When C₂TaV₂ [R-3m, #166] is calculated with r2SCAN meta-GGA (remark: metallic, and in good metals electrons carry most of the heat), the electronic thermal conductivity by Wiedemann Franz at 300 K is 42 W/(m K), the bulk over shear modulus is 1.85, the longitudinal sound speed is 6.87 km/s, the transverse sound speed is 3.85 km/s, the mean sound speed is 4.28 km/s, the Debye temperature is 572 K and the minimum lattice thermal conductivity is 1.6 W/(m K).
We ran r²SCAN+rVV10 on matlockite-type BaFI [P4/nmm, #129] and found that its rms displacement at 298 K (Ba, c) is 0.125 Å, its rms displacement at 298 K (Ba, perpendicular to c) is 0.098 Å, its rms displacement at 298 K (I, c) is 0.127 Å, its rms displacement at 298 K (I, perpendicular to c) is 0.118 Å, its rms displacement at 298 K (F, c) is 0.125 Å and its rms displacement at 298 K (F, perpendicular to c) is 0.119 Å.
We ran r²SCAN+rVV10 shifted to the HSE06 gap on Cs2LiRhI6 [P-3m1] and found that its refractive index at 589 nm (across c) is 2.52 and its refractive index at 589 nm (along c) is 2.34.
When Cd₂S₃Se₃Zn₄ [P1, #1] is calculated with DFT (PBEsol), the volume is 22.4 Å³ per atom.
When RhTe₄Y₅ [I4/mmm, #139] is calculated with r²SCAN+rVV10, the electrons per atom (filled shells, Y 4d) is 2.1, the band centre from the Fermi level (filled shells, Y 4d) is -2.94 eV, the electrons per atom (filled shells, Rh 4d) is 8.4, the band centre from the Fermi level (filled shells, Rh 4d) is -2.70 eV, the electrons per atom (filled shells, Te 5s) is 1.6 and the band centre from the Fermi level (filled shells, Te 5s) is -12.49 eV.
We ran r2SCAN meta-GGA on GaNScTi₂ [P4/mmm, #123] and found that its resistivity times mean free path along worst axis is 16.8 ×10⁻¹⁶ Ω m² and its spin polarisation of current is -17 %.
We ran r2SCAN meta-GGA on RhSnTa₆ [Pm-3, #200] and found that its plasma frequency is 3.20 eV, its rms Fermi velocity is 2.72 ×10⁵ m/s and its resistivity times mean free path is 14.7 ×10⁻¹⁶ Ω m².
We ran r²SCAN+rVV10 on Fm-3m Yb(110) on Fm-3m BaO(100), fit 2 (remark: this method failed a lab check: work of separation) and found that its work of separation is 0.964 J/m².
When F₂SeTh [Pmmn, #59] is calculated with DFT (PBEsol), the lowest optical phonon at the zone centre (negative if imaginary) is 72.01 cm⁻¹, the mean electronic relative permittivity is 6.222 and the long-wavelength refractive index (mean over directions) is 2.494.
When Zn8Se3Te5 [P3m1] is calculated with PET-OMAD-S (machine-learned potential), the lowest optical phonon at the zone centre (negative if imaginary) is 21.38 cm⁻¹, the mean lattice thermal conductivity at 300 K is 8.494 W/(m K), the lattice thermal conductivity across the c axis at 300 K is 9.275 W/(m K), the lattice thermal conductivity along the c axis at 300 K is 6.931 W/(m K) and the mean lattice thermal conductivity at 300 K with a single isotope of each element is 8.784 W/(m K).
When a film of hexagonal Pt₂B(0001) on cubic calcium sulfide (100) is calculated with r²SCAN+rVV10 (remark: this method failed a lab check: work of separation), the work of separation is 1.38 J/m².
We ran r²SCAN+rVV10 on a film of hexagonal Pt₂Si₃(0001) on hexagonal copper scandium oxide (10-10) (remark: this method failed a lab check: work of separation) and found that its work of separation is 1.77 J/m².
We ran DFT-LDA on Cu₂GeSe₄Zn [I-4, #82] and found that its reflectance at 589 nm is 27.65 %, its refractive index at 589 nm is 2.941, its extinction coefficient at 589 nm is 0.853, its refractive index at 193 nm is 2.080 and its extinction coefficient at 193 nm is 2.312.
We ran r2SCAN meta-GGA on Ni8Ge [I4/mmm] and found that its vibrational free energy (50 K) is 37 meV/atom, its vibrational free energy (100 K) is 35 meV/atom, its vibrational free energy (200 K) is 22 meV/atom, its vibrational free energy (298 K) is -2 meV/atom, its vibrational free energy (600 K) is -118 meV/atom and its vibrational free energy (1000 K) is -331 meV/atom.
When AlCa₃O₁₂TbTi₃ [Pc, #7] is calculated with B3LYP, the density is 4.79 g/cm³ and the energy above competing phases is 31 meV/atom.
We ran r2SCAN meta-GGA on Ag₃Cd₃Y₂ [R3m, #160] and found that its volume is 21.3 Å³ per atom.